Simulation summary

Compound  Space group  Theory  Result
rock-salt NaF  Fm-3m  optB88-vdW  unit cell volume (8 atoms) 101.0 Å³
orthorhombic Al3Ru2W3  Pmm2  PET-OMat-S (machine-learned potential)  unit cell volume (8 atoms) 119.5 Å³
trigonal DyLi3S3  P-31m  DFT-r2SCAN  unit cell volume 266.8 Å³; number of atoms in the cell 14; volume per atom 19.06 Å³
orthorhombic Cu2CsCl3  Cmcm  DFT-r2SCAN  volume of the conventional unit cell (24 atoms) 630.5 Å³
trigonal Pt3CoTl2Se6  P-3m1  DFT-r2SCAN  unit cell volume (Z = 1) 263.4 Å³
tetragonal Al4Ir2Fe  P4/mmm  DFT-r2SCAN  unit-cell volume 199.2 Å³; number of formula units Z 2; volume per atom 14.23 Å³
tetragonal Ir5Ti4Zr  P4/mmm  DFT-r2SCAN  conventional cell volume (10 atoms) 153.9 Å³; volume per atom 15.39 Å³
rhombohedral Cr3Al2CuS8  R3m  DFT-r2SCAN  unit cell volume (hexagonal axes, Z = 3) 735.8 Å³
orthorhombic Zn5Sr  Pnma  DFT-r2SCAN  unit-cell volume (24 atoms) 449.3 Å³; volume per atom 18.72 Å³
trigonal SnGe2Te3  P-3m1  PET-OMat-S (machine-learned potential)  unit-cell volume (Z = 1) 173.4 Å³
tetragonal Pb2TlSm  P4/mmm  DFT-r2SCAN  unit cell volume 113.9 Å³; number of formula units Z 1
tetragonal ZnCs2GeTe4  I-42m  vdW-DF-C09  volume of the conventional unit cell (16 atoms) 568.1 Å³